## Ni$_{4}$Rh$_{3}$B$_{4}$ (nickel rhodium boride) (Immm)
r2SCAN results
E$_{hull}$: 94 meV per atom
cohesive energy (E$_{coh}$): 5.67 eV/atom
DOS at the Fermi level: 0.54 per eV per atom
unenhanced Sommerfeld coefficient γ: 13.9 mJ/(mol K²)
volumetric mass density: 9.24 g/cm³

## CoNiAl$_{2}$ intermetallic (Fm$\bar{3}$m)
PBEsol+DMFT results
Sommerfeld coefficient γ: 11.388 mJ/(mol K²)

## CH$_{3}$KN$_{2}$O (Pbca)
r²SCAN+rVV10 results
C$_{v}$(50 K): 24.8 J/(mol K)
C$_{v}$(100 K): 52.0 J/(mol K)
C$_{v}$(200 K): 76.8 J/(mol K)
C$_{v}$(298 K): 96.0 J/(mol K)
C$_{v}$(600 K): 136.0 J/(mol K)
C$_{v}$(1000 K): 161.6 J/(mol K)

## Ca$_{6}$Ag$_{3}$Ge$_{5}$ (calcium silver germanide) (Cm)
r2SCAN results
E$_{hull}$: 0.0 meV per atom
cohesive energy (E$_{coh}$): 3.51 eV/atom
DOS at the Fermi level: 0.40 per eV per atom
unenhanced Sommerfeld coefficient γ: 13.0 mJ/(mol K²)
volumetric mass density: 4.64 g/cm³

## β-molybdenum diboride (MoB2)
PBEsol+DMFT results
Sommerfeld coefficient γ: 2.403 mJ/(mol K²)
measured: MoB2 (phase not stated): Sommerfeld coefficient 3.39 mJ/(mol K²)

## Pt$_{3}$Si (platinum silicide) (C2/m)
r2SCAN results
C$_{v}$(50 K): 37.6 J/(mol K)
C$_{v}$(100 K): 66.4 J/(mol K)
C$_{v}$(200 K): 87.2 J/(mol K)
C$_{v}$(298 K): 93.6 J/(mol K)
C$_{v}$(600 K): 98.0 J/(mol K)
C$_{v}$(1000 K): 99.2 J/(mol K)

## non-crystalline Ge$_{40}$S$_{60}$ (at.%)
r²SCAN+rVV10 results
remark: a learned potential made the glass
vibrational entropy at 300 K: 3.76 k_B per atom
zero-point energy (ZPE): 40.2 meV per atom

## Ba$_{6}$P$_{2}$I$_{3}$Cl (C2/m)
r²SCAN+rVV10 results
E$_{hull}$: 0.0 meV per atom
cohesive energy (E$_{coh}$): 3.97 eV/atom
DOS at the Fermi level: 0.41 per eV per atom
unenhanced Sommerfeld coefficient γ: 11.6 mJ/(mol K²)
volumetric mass density: 4.72 g/cm³
formation energy E$_{f}$ calculated with spin–orbit coupling (SOC): -1.788 eV/atom